Compound & Space group & Functional & Remark & Result \\
\hline
MnZn₃ & #166 & PBE & not the ground state & volume of the conventional unit cell (hexagonal axes, Z = 3) 170.6 Å³ \\
ZrGeC₂ & #156 & r2SCAN & - & volume of the conventional unit cell 57.38 Å³; number of formula units Z 1 \\
TbB₄ & #127 & r2SCAN0 & - & volume of the conventional unit cell (20 atoms) 201.8 Å³ \\
CaPdCuGe2 & I-4m2 & PBEsol & - & volume of the conventional unit cell (Z = 2) 177.4 Å³ \\
V₃GaC & #221 & HSE06 & doubtful & volume of the conventional unit cell 65.93 Å³; number of formula units Z 1; volume per atom 13.19 Å³ \\
Cs₂FeF₇ & #139 & r2SCAN+U & - & volume of the conventional unit cell (Z = 2) 360.6 Å³ \\
CdGa₂SnO₆ & #187 & LDA & - & volume of the conventional unit cell (Z = 1) 123.0 Å³ \\
ZrHfO4 & P2/c & PBE & - & volume of the conventional unit cell 173.4 Å³; number of formula units Z 2 \\
Tl₂TeI₆ & #14 & OFR2 & - & volume of the conventional unit cell (Z = 2) 713.3 Å³; volume per atom 39.63 Å³ \\
Ga₆AlAs₆Sb & #8 & GFN1-xTB (tight binding) & - & volume of the conventional unit cell 681.8 Å³; number of atoms in the cell 28; volume per atom 24.35 Å³ \\
LiNb₃O₈ & #14 & HSE06 & - & volume of the conventional unit cell 549.1 Å³; number of atoms in the cell 48 \\
Sc₃PdCu₂Zn₃ & #189 & PBEsol & - & volume of the conventional unit cell (Z = 1) 144.5 Å³ \\
L12 YPt₃ & #221 & revPBE+D3 & - & volume of the conventional unit cell (Z = 1) 66.44 Å³ \\
ScGaBr6 & Fm-3m & HSE06 & - & volume of the conventional unit cell 1109 Å³; number of atoms in the cell 32 \\
SrCaAg2P2 & P-3m1 & HSE06 & - & volume of the conventional unit cell 133.1 Å³; number of formula units Z 1 \\
Ni₃GaTe₂ & #194 & r2SCAN+rVV10 & - & volume of the conventional unit cell 196.1 Å³; number of atoms in the cell 12 \\
BAlN2 & P3m1 & CHGNet 0.3.0 (machine-learned potential) & - & volume of the conventional unit cell (Z = 1) 32.85 Å³; volume per atom 8.211 Å³ \\
Cs₆TeSF₂ & #225 & PBE & - & volume of the conventional unit cell 1582 Å³; number of formula units Z 4 \\
BaMg₃Pt₂ & #191 & r2SCAN & - & volume of the conventional unit cell 135.6 Å³; number of atoms in the cell 6 \\
ordered InSb₀.₇₅As₀.₂₅ & #156 & PET-OMat-S (machine-learned potential) & - & volume of the conventional unit cell (8 atoms) 278.6 Å³ \\
NbSe₂ & #205 & GFN1-xTB (tight binding) & - & volume of the conventional unit cell (Z = 4) 232.1 Å³ \\
CsPdF₆ & #148 & r2SCAN+rVV10 & - & volume of the conventional unit cell (hexagonal axes, 24 atoms) 386.6 Å³ \\
Lu2Zn2AsSbO2 & P4mm & r2SCAN & - & volume of the conventional unit cell (Z = 1) 141.4 Å³; volume per atom 17.67 Å³ \\
FeB-type YNi & - & r2SCAN & - & volume of the conventional unit cell (Z = 4) 160.4 Å³ \\